Simulation summary

According to r2SCAN, Y2CoRhAl [Imm2] has a resistivity × MFP, worst axis of 52.5 ×10⁻¹⁶ Ω m².

According to r2SCAN, CuZr2 [I4/mmm, No. 139] has a resistivity × MFP, worst axis of 22.2 ×10⁻¹⁶ Ω m².

According to r2SCAN, Au5Cu5Pd2 [C2/m, No. 12] has a resistivity × MFP, worst axis of 15.2 ×10⁻¹⁶ Ω m².

At the r2SCAN level, AgCu2La3 [P4/mmm, No. 123] shows a resistivity × MFP, worst axis of 16.6 ×10⁻¹⁶ Ω m².

At the r2SCAN level, Ni3Sn-type AlLa3 shows a resistivity × MFP, worst axis of 21.0 ×10⁻¹⁶ Ω m².

According to r2SCAN, ScY5S6 [C2/m, No. 12] has a resistivity × MFP, worst axis of 11.5 ×10⁻¹⁶ Ω m².

At the r2SCAN level, Pd6Ga2P [P-62m] shows a resistivity × MFP, worst axis of 17.6 ×10⁻¹⁶ Ω m².

At the r2SCAN level, Ca4MgGa2 [R-3m] shows a resistivity × MFP, worst axis of 46.7 ×10⁻¹⁶ Ω m².

According to r2SCAN, Ga4PtRh7 [P-1, No. 2] has a resistivity × MFP, worst axis of 17.4 ×10⁻¹⁶ Ω m².

According to r2SCAN, Nb3AgS6 [P63/mcm, No. 193] has a resistivity × MFP, worst axis of 146 ×10⁻¹⁶ Ω m².

At the r2SCAN level, InTiHf2 [P4/mmm, No. 123] shows a resistivity × MFP, worst axis of 49.2 ×10⁻¹⁶ Ω m².

According to r2SCAN, GaPt4La2Si3 [P-4m2, No. 115] has a resistivity × MFP, worst axis of 71.0 ×10⁻¹⁶ Ω m².

At the r2SCAN level, Ni5Y2B4 [C2/m, No. 12] shows a resistivity × MFP, worst axis of 26.1 ×10⁻¹⁶ Ω m².

According to r2SCAN, Zn2Rh3Mg [P4/mmm, No. 123] has a resistivity × MFP, worst axis of 9.65 ×10⁻¹⁶ Ω m².

At the r2SCAN level, PtRbGe2 [Cmcm, No. 63] shows a resistivity × MFP, worst axis of 49.5 ×10⁻¹⁶ Ω m².

According to r2SCAN, La4Fe3IrSi4 [P-4m2] has a resistivity × MFP, worst axis of 35.5 ×10⁻¹⁶ Ω m².